DFT results

Crystal  Space group  Case  experiment  Theory  Result
NaRhS2  R-3m  -  -  PBEsol, quasi-harmonic to first order, at constant pressure, with the electrons' part, if any  PBEsol specific heat at constant pressure at 300 K 91.2 J/(mol K)
delafossite LaCuO2  -  -  -  PBEsol  softest optical mode frequency at q = 0 (negative if unstable) 114.7 cm^-1; mode-averaged Grüneisen parameter at T = 300 K 0.383; C_P(T = 300 K) 83.88 J/(mol K); entropy at 298.15 K 110.08 J/(mol K)
La3Au3As4  C2/m  -  -  PET-MAD, harmonic, at constant volume, on a structure that the potential relaxed and DFT didn't  harmonic heat capacity at 298 K by a learned potential 243 J/(mol K)
rock-salt NbC  Fm-3m  -  heat capacity = 36.8 J/(mol K) (B1)  PBEsol, quasi-harmonic to first order, at constant pressure  PBEsol specific heat at constant pressure at 300 K 37.8 J/(mol K)
CaMg4GeSi2  P4/mmm  element: Ca  -  PBEsol, harmonic  upper bound over lower bound of the lowest phononic bandgap from DFT-PBEsol (taken as 1 without a gap) 1.26; E_ZPE from PBEsol phonons 37.4 meV/atom; vibrational entropy at 298 K (PBEsol) 235.2 J/(mol K); constant-volume heat capacity at 298 K (PBEsol, harmonic approximation) 182.4 J/(mol K); average Ca vibrational frequency (PBEsol) 116 cm^-1; single-axis r.m.s. vibration amplitude of calcium at 298 K calculated with the PBEsol functional 0.129 Å
ScAg2  I4/mmm  -  -  PET-OMAD-S (machine-learned potential)  softest optical mode frequency at q = 0 (negative if unstable) 129.3 cm^-1; direction-averaged CLTE at 300 K 13.48 ppm/K; α_⊥c(300 K) 12.16 ppm/K; α_c at 300 K 16.12 ppm/K; mode-averaged Grüneisen parameter at T = 300 K 1.793; C_P(T = 300 K) 73.26 J/(mol K)
TaTiC2  P4/mmm  -  -  PBEsol  entropy at 298.15 K 64.48 J/(mol K)
chalcopyrite CuGaTe2  -  -  linear thermal expansion coefficient = 6.9 10⁻⁶/K (chalcopyrite, 300 K)  PET-OMAD-S (machine-learned potential)  softest optical mode frequency at q = 0 (negative if unstable) 49.85 cm^-1; direction-averaged CLTE at 300 K 8.480 ppm/K; mode-averaged Grüneisen parameter at T = 300 K 0.915; C_P(T = 300 K) 96.64 J/(mol K); entropy at 298.15 K 164.08 J/(mol K)
KNbO3  Pnma  -  -  PBEsol, harmonic  upper bound over lower bound of the lowest phononic bandgap from DFT-PBEsol (taken as 1 without a gap) 1.07; E_ZPE from PBEsol phonons 59.0 meV/atom; vibrational entropy at 298 K (PBEsol) 106.5 J/(mol K)
TeO2  P212121  -  TeO2 (P41212): standard entropy = 17.7 cal/(mol K) (298 K)  r2SCAN+rVV10, harmonic  S_vib(298 K, r2SCAN) 69.6 J/(mol K)
YScNi2Bi2  P-4m2  -  -  PBEsol  direction-averaged CLTE at 300 K 11.32 ppm/K; mode-averaged Grüneisen parameter at T = 300 K 1.684; C_P(T = 300 K) 145.26 J/(mol K); entropy at 298.15 K 213.96 J/(mol K)
NiCoPt2O6  Cmmm  -  -  harmonic phonons (r2SCAN+U, with PBEsol+U's Born charges)  upper limit over lower limit of the lowest-frequency gap in the r2SCAN+U phonon spectrum (set to 1 without a gap) 1; E_ZPE (r²SCAN+U) 76.1 meV/atom; vibrational entropy at 298 K (r2SCAN+U) 167 J/(mol K); C_V at 298 K (harmonic, r²SCAN+U) 178 J/(mol K)